Computed values

Compound, Space group, Functional, N(E_F) [per eV per atom]
trigonal Sc4C2F3, #164, r2SCAN+rVV10, 0.29
orthorhombic Ba6SrMg5, #71, r2SCAN, 0.95
cubic ZrNi4Cu, #216, r2SCAN, 0.59
orthorhombic LaZn2Sn2, #63, r2SCAN, 0.30
tetragonal plutonium ditelluride (PuTe2), #129, r2SCAN+rVV10, 0.96
monoclinic PdPt3Zn, #11, r2SCAN, 1.12
Sc3Se, I-4, r2SCAN, 0.86
orthorhombic DyNiGe, #62, r2SCAN, 0.55